## YbMgNiH4 in P213
r2SCAN results
first-order pressure coefficient of the electronic gap: -15.8 meV/GPa
theoretical volume deformation potential of the band gap a_V: 0.83 eV
theoretical change in the smallest direct energy gap per unit volumetric strain: 0.74 eV
bulk modulus (K): 52.9 GPa

## Ni₂MnTi₃P₆O₂₄ in R3, No. 146, T/K = 300
r2SCAN+U results
lattice contribution to the thermal conductivity along a within one grain of size 100 nm: 1.9 W/(m K)
lattice thermal conductivity along the b axis within a single 100 nm grain: 1.9 W/(m K)
c-axis lattice thermal conductivity of a single 100 nm grain: 1.6 W/(m K)

## AlGa₂BiN₄ in Ama2, No. 40
PBEsol results
remark: doubtful: it relaxed to a cell whose proportions differ from the given one's by over 8%
electron band mass: 0.49 mₑ

## AlLu₃YbSiO₉ in P2₁/c, No. 14
r2SCAN results
heat of formation: -3.55 eV atom⁻¹